Formula  Space group  Method  Constant-volume heat capacity at 298 K (r2SCAN, harmonic approximation) [J/(mol K)]
ZnMn4N5  I4/m  r2SCAN, harmonic, at constant volume  202